First-principles data

[r2SCAN] PdRh5Ti6 (Immm): magnetic moment = 0.00 μB/atom
[the Boltzmann equation for a metal (on r2SCAN's electron-phonon coupling, with PBEsol's spin-orbit correction)] LuPd6Zr (Fm-3m), spin-orbit: if heavy: ρph(300 K) from r2SCAN with any SOC correction = 5.28 μΩ cm, lowest principal value of ρe-ph at 300 K from r2SCAN with any correction for spin-orbit interaction = 5.28 μΩ cm, maximum-to-minimum directional resistivity ratio from r2SCAN with any spin-orbit coupling correction = 1.00, electron λ_mfp (300 K, r2SCAN, any SOC correction applied) = 48.9 nm, Drude transport lifetime τtr at T = 300 K = 55.3 fs, electrical resistivity of a square nanowire 8 nm wide at 300 K (r2SCAN, with any SOC correction) = 14.9 μΩ cm